Q: What does r2SCAN meta-GGA give for P on Ga's site in amorphous Ga2O3 (mean over sites, Fermi level at the valence band's top, against black P and α-Ga) (remark: the same calculation in HSE06 failed its lab check; a learned potential made the glass; only 2 of 6 sites gave a value)?
A: The ΔHf of the defect, charge state +1 is 0.02 eV.

Task: estimate the r2SCAN meta-GGA result for Se_Hf in non-crystalline HfO (atomic ratio Hf:O = 33.3:66.7) (mean over sites, Fermi level at the valence band's top, against trigonal Se and hcp Hf) (remark: the same calculation in HSE06 failed its lab check; a learned potential made the glass).
Answer: ΔHf of the defect, charge state +2 8.02 eV, ΔHf of the defect, charge state +1 9.25 eV, ΔHf of the defect, charge state 0 9.53 eV and ΔHf of the defect, charge state -1 12.30 eV